Computed values

C15 GdFe2 in Fd-3m
functional: PBEsol
spin moment of Fe: 1.74 μB

orthoferrite TmFeO3
functional: r2SCAN+U
remark: 4f moments left out
spin moment of Fe: 3.93 μB

β-iron(II) sulfate
functional: HSEsol
spin moment of Fe: 3.42 μB
measured: FeSO4 (CrVO4 type, Cmcm): ordered moment 4.1 μB (for Fe)

schreibersite (triiron phosphide)
functional: rVV10
spin moment of Fe: 2.15 μB
measured: ordered moment 2.12 μB (Fe3P type, for Fe, Fe(I) site, neutron diffraction)